Within r2SCAN meta-GGA, Au2Sn (#62) is found to have a unit cell volume of 249.6 Å³ and a number of formula units Z of 4. LaHSe2 (P21/m) was studied in GGA-PBEsol, where its unit cell volume (8 atoms) equals 192.0 Å³ and its volume per atom equals 24.00 Å³.